First-principles data

[MACE-MPA-0 (machine-learned potential)] InAl6P7 (Imm2): lowest optical phonon at the zone centre (negative if imaginary) = 63.50 cm⁻¹